Computed values

- Sr2(NO3)(OH)3 (P-62m), interstitial O: r²SCAN with HSE06 band edges ZPL (h⁺ capture at q = -2) 3.12 eV, E_rel (h⁺ capture at q = -2) 1.05 eV, average phonon energy for hole capture in charge state -2 110 meV, lower-bound Huang-Rhys factor for capture of a hole by the defect with charge -2 9.5, classical hole capture barrier (q = -2) 1.03 eV, photoluminescence peak energy for radiative recombination of a valence-band hole with the defect in charge state -2 2.08 eV